Computed values

Within r2SCAN+U, CrMgLiF<sub>6</sub> (P-31c) is found to have a mean electron effective mass of 18.00 m_e. Within r²SCAN, Al<sub>6</sub>GaZn<sub>2</sub> (C2/m) is found to have a states at the Fermi level per eV per atom of its element (Zn 3d) of 0.013, a states at the Fermi level per eV per atom of its element (Ga 4s) of 0.078, a states at the Fermi level per eV per atom of its element (Ga 4p) of 0.30 and a states at the Fermi level per eV per atom of its element (Al 3p) of 0.27.